Computed values

Calculations on LuGe3 (Cmcm) with GAM (remark: doubtful: it relaxed to a cell whose proportions differ from the given one's by over 8%) yield a volume of the conventional unit cell (Z = 4) of 324.0 Å³.
Calculations on MgZr2 (C2/m) with DFT-PBEsol yield a volume of the conventional unit cell of 136.0 Å³ and a number of formula units Z of 2.
With DFT (r2SCAN), we obtain for Ba2Bi (I4/mmm) a volume of the conventional unit cell (12 atoms) of 545.8 Å³.
Calculations on YNbF6 (P21/m) with DFT (r2SCAN) yield a volume of the conventional unit cell (Z = 6) of 712.8 Å³ and a volume per atom of 14.85 Å³.